First-principles data

r²SCAN gives orthorhombic LaTiAg6 (Pmm2) a cell volume V (Z = 8) of 1276 Å³.
PET-OMat-S (machine-learned potential) gives orthorhombic CsCu2Br3 (Cmcm) a cell volume V of 737.2 Å³, a number of atoms in the cell of 24 and a volume per atom of 30.71 Å³.
r2SCAN+U gives YW4O12 (Fmmm) a cell volume V of 879.9 Å³, a number of atoms in the cell of 68 and a volume per atom of 12.94 Å³.
r²SCAN predicts that trigonal ordered AlP0.5As0.5 (P3m1) has a cell volume V of 86.96 Å³ and a number of atoms in the cell of 4.
rev-vdW-DF2 gives tetragonal ordered FeSe0.5Te0.5 (P4mm) a cell volume V (4 atoms) of 77.41 Å³.
r²SCAN gives ScMgRuAu (F-43m) a cell volume V of 266.6 Å³ and a number of atoms in the cell of 16.
r²SCAN predicts that TiO2 (P42/nmc) has a cell volume V of 59.03 Å³ and a number of formula units Z of 2.
PET-MAD-S 1.6 (machine-learned potential) predicts that TiNbGeC (P63mc) has a cell volume V (8 atoms) of 110.0 Å³.